Simulation summary

hexagonal KLiSO₄ by r2SCAN → vibrational entropy S_vib at T = 50 K 18.2 J/(mol K), vibrational entropy S_vib at T = 100 K 51.8 J/(mol K), vibrational entropy S_vib at T = 200 K 105.7 J/(mol K), vibrational entropy S_vib at T = 298 K 148.4 J/(mol K), vibrational entropy S_vib at T = 600 K 244.3 J/(mol K), vibrational entropy S_vib at T = 1000 K 325.5 J/(mol K)
monoclinic Ag₂Au₂In [No. 12] by r2SCAN → energy above the convex hull 26 meV/atom, E_coh per atom 3.12 eV per atom, N(E_F) 0.26 per eV per atom, unrenormalized Sommerfeld coefficient γ_0 3.10 mJ/(mol K²), density 13.26 g cm⁻³, formation energy per atom including spin-orbit coupling -0.125 eV per atom
(110) tetragonal Nb₂CrRu surface [No. 123], 4.4 Å film by PBEsol+DMFT → linear specific heat coefficient γ 35.304 mJ/(mol K²)
CaZnSe2 [Pmn21] by r²SCAN+rVV10, harmonic, at constant volume → harmonic phonon specific heat C_ph at 298 K using the r2SCAN functional 95.2 J/(mol K)